DFT results

DFT-r2SCAN predicts that tetragonal TaHfSi in P4/nmm, no. 129 has a volume of the conventional unit cell of 106.2 Å³ and a number of atoms in the cell of 6.

vdW-DF3-opt2 predicts that monoclinic bismuth magnesium titanate in Cm, no. 8 has a volume of the conventional unit cell of 275.0 Å³, a number of atoms in the cell of 20 and a volume per atom of 13.75 Å³.

optB86b-vdW gives cubic indium nitride a volume of the conventional unit cell (8 atoms) of 126.5 Å³.

r²SCAN+U predicts that NdCrO4 in I41/amd has a volume of the conventional unit cell (Z = 4) of 343.9 Å³ and a volume per atom of 14.33 Å³.

r²SCAN+rVV10 predicts that cubic titanium arsenide in Fm-3m, no. 225 has a volume of the conventional unit cell of 137.7 Å³ and a number of atoms in the cell of 8.

r²SCAN+U predicts that monoclinic Ti6Ba2O13 in C2/m, no. 12 has a volume of the conventional unit cell (Z = 2) of 539.7 Å³.

DFT-PBEsol gives tetragonal potassium tetrafluoroaluminate in I-4m2, no. 119 a volume of the conventional unit cell (12 atoms) of 179.3 Å³.

DFT-HSE06 gives BaSrPdAg in Amm2 a volume of the conventional unit cell of 257.5 Å³ and a number of formula units Z of 2.